Computed values

[HSE06+D3(BJ)] Zr3S2Se2Te2 [#156]: unit cell volume (Z = 1) = 219.3 Å³
[PBEsol] barium lead niobium oxide (Ba3Pb2Nb4O15) [#156]: unit cell volume (24 atoms) = 332.7 Å³, volume per atom = 13.86 Å³